First-principles data

We ran r2SCAN+rVV10 on Y5SnSe5 [C2/m] and found that its perceptual lightness L* is 57, its CIELAB a* is 5, its colour coordinate b* is -1 and its chroma C* is 5.
When In [R-3m] is calculated with r²SCAN, the enthalpy of formation is 0.01 eV per atom.
When NaHg2OsO4 [I-4m2] is calculated with r2SCAN+rVV10, the average atomic basin volume of sodium from Bader analysis is 8.9 Å³, the average atomic basin volume of mercury from Bader analysis is 42.0 Å³, the average atomic basin volume of osmium from Bader analysis is 12.9 Å³ and the average atomic basin volume of oxygen from Bader analysis is 18.4 Å³.
When Zr6As2N [C2/m] is calculated with r²SCAN, the perceptual lightness L* is 77, the CIELAB a* is 0.00, the colour coordinate b* is 2 and the chroma C* is 2.
We ran rev-vdW-DF2 on a two-dimensional crystal of Ta2CSeTe (bilayer, parallel stacking, Te over C) and found that its density of states within about 0.2 eV of the Fermi energy is 0.193 states/eV per atom.
We ran r2SCAN+U on La4MgMn3O12 [P-1] and found that its average net Bader charge per La atom is 2.15 e, its average net Bader charge per Mg atom is 1.75 e, its average net Bader charge per Mn atom is 1.87 e and its average net Bader charge per O atom is -1.33 e.
When YVOSe2 [C2/m] is calculated with r²SCAN, the volume is 18.0 Å3/atom.
We ran r²SCAN on Y6TeO12 [R-3] (T = 600 K) and found that its cubic anharmonic force as a percentage of the harmonic force at classical thermal displacements is 20, its percent of heat-carrying phonon scattering due to four-phonon processes is 12 and its coherences' conductivity κC as a percentage of total lattice thermal conductivity is 19.
We ran r²SCAN on YPd2Pt3 [P6/mmm] and found that its ε2 at 0.5 eV excluding the intraband (Drude) term is 75, its ε2 at 0.75 eV excluding the intraband (Drude) term is 40, its ε2 at 1 eV excluding the intraband (Drude) term is 42, its ε2 at 1.25 eV excluding the intraband (Drude) term is 37, its ε2 at 1.5 eV excluding the intraband (Drude) term is 33 and its ε2 at 2 eV excluding the intraband (Drude) term is 20.
When SrMg2H6 [P-31m] is calculated with HSE, the volume is 13.0 Å3/atom.
We ran revTPSS on zircon-type yttrium chromate(V) and found that its enthalpy of formation is -2.61 eV per atom.
When Pb2ZnPuO8 [C2/m] is calculated with r²SCAN, the abs(m_spin) on Pu (SOC) is 1.64 μ_B.
We ran r²SCAN on MgCu5Al7 [Imm2] and found that its EFG Vzz (Mg) is -0.19 ×10²¹ V/m², its EFG asymmetry (Mg) is 0.04, its modulus of the magnesium nuclear quadrupole coupling e²Qq/h is 0.891 MHz and its highest ν_NQR(Mg) is 0.267 MHz.
We ran r²SCAN on a neutral magnesium vacancy (VMg) in C15b Laves phase MgCu4Sn (Mg-rich) and found that its ΔEf without atomic relaxation is 1.86 eV and its total magnetic moment change ΔM is 0.0 μ_B.
We ran PET-OMat-S (machine-learned potential) on PdCu5 [Cmmm] and found that its enthalpy of formation is -0.07 eV per atom.
We ran r2SCAN+rVV10 on BaLuYSn2Se [Pmmn] and found that its bulk modulus is 60 GPa.
We ran r²SCAN on Y2Ni3Si5 [Ibam] and found that its small-sphere absorption in water over the 400–700 nm range is 14 μm²/μm³ and its small-sphere absorption in water over the 700–1350 nm range is 5.9 μm²/μm³.
We ran r2SCAN+U on MgNi4O8 [R-3m] (at 300 K) and found that its median heat-carrier speed in the most thermally conductive direction is 4.0 km/s and its median phonon scattering time for heat-carrying modes in the direction of best heat conduction is 14 ps.
When CrNb2O6 [C2/m] is calculated with r2SCAN+U, the effective mass of holes in the b direction is 13 mₑ and the mh* (∥ a) is 30 mₑ.
We ran r²SCAN on V2Pd5Au5 [P-1] and found that its dNN(V–Pd) is 2.69 Å, its NN Au–Au separation is 2.78 Å and its dNN(Pd–Au) is 2.79 Å.
We ran r²SCAN on Li4Be3(PO4)3Cl [P-43n] and found that its elastic tensor component C11 is 123 GPa, its elastic tensor component C12 is 48.1 GPa and its elastic tensor component C44 is 54.8 GPa.
We ran r²SCAN on Au5Zn3 [P4/mmm] and found that its g(EF) is 0.23 per eV per atom.
We ran r²SCAN on Ag2PdF6 [P42/mnm] and found that its dNN(Pd–F) is 1.95 Å and its dNN(Ag–F) is 2.30 Å.
When a tungsten atom occupying a tantalum lattice site (WTa) in Bi3TaO7 [P-1] (Wyckoff position 1b at (0, 0, 0.5)) is calculated with r2SCAN with HSE06 band edges (remark: further charges may be stable), the zero-phonon line (ZPL) for hole capture at q = 0 is 2.76 eV, the reorganisation energy λ for hole capture by a centre of charge 0 is 0.81 eV, the average phonon energy for hole capture in charge state 0 is 73 meV, the HR factor S, lower limit (h⁺ capture, charge state 0) is 11.1 and the PL peak position for radiative hole capture by the 0 charge state is 1.95 eV.